DFT results

Compound  Space group  System  Functional  net magnetic moment μ [Bohr magnetons per atom]
U2O2Te  I4/mmm  (101) surface, 7.4 Å film  GGA-PBEsol  1.20
tetragonal VTiAgO5  No. 139  -  r2SCAN meta-GGA  0.00
FeV5O12  P1  -  r2SCAN+U  0.39
MgIn2Ga  I4/mcm  -  r2SCAN meta-GGA  0.00